First-principles data

Compound, Space group, Theory, Volume of the conventional unit cell (80 atoms) [Å³]
AgAu3O6, I41/a, r²SCAN+rVV10, 1041